Simulation summary

Calculations on orthorhombic Ba4GaON3 (Pbca, #61) with r²SCAN yield an electrons per atom (filled shells, O 2p) of 5.3, a band centre from the valence band top (filled shells, O 2p) of -2.17 eV, an electrons per atom (filled shells, N 2p) of 4.5 and a band centre from the valence band top (filled shells, N 2p) of -1.31 eV.

Calculations on Cu3AsO4 (P-43m) with r²SCAN yield an electrons per atom (filled shells, Cu 3d) of 9.8, a band centre from the Fermi level (filled shells, Cu 3d) of -1.15 eV, an electrons per atom (filled shells, As 4s) of 0.6, a band centre from the Fermi level (filled shells, As 4s) of -11.74 eV, an electrons per atom (filled shells, As 4p) of 1.3 and a band centre from the Fermi level (filled shells, As 4p) of -8.13 eV.